DFT results

defect chalcopyrite zinc gallium telluride by G0W0 from r²SCAN (with r²SCAN's spin-orbit coupling added) => calculated direct QP gap minus fundamental QP gap (G_0W_0, SOC included) 0.14 eV
MgCd2Te3 [Cc, no. 9] by G0W0 from r²SCAN (with r²SCAN's spin-orbit coupling added) => calculated direct QP gap minus fundamental QP gap (G_0W_0, SOC included) 0.00 eV
Y3ZnPO3F2 [R-3m] by G0W0 from r²SCAN (with r²SCAN's spin-orbit coupling added) => calculated direct QP gap minus fundamental QP gap (G_0W_0, SOC included) 0.00 eV